DFT results

Compound	Space group	Theory	Result
Ag5 Te4 Y1	C2/c, no. 15	r²SCAN+rVV10	conventional cell volume 1028 Å³; number of formula units Z 4; volume per atom 25.69 Å³
ordered In₀.₅Ga₀.₅S₀.₅Se₀.₅	P6̄m2, no. 187	PBE+D3(BJ)	conventional cell volume 202.3 Å³; number of atoms in the cell 8
C₂H₄FNO	P1̄, no. 2	rev-vdW-DF2	conventional cell volume 157.9 Å³; number of formula units Z 2; volume per atom 8.772 Å³
Bi2 O6 Pd1 Sr1	R3, no. 146	r²SCAN+D3(BJ)-ATM	conventional cell volume (hexagonal axes) 444.4 Å³; number of atoms in the cell 30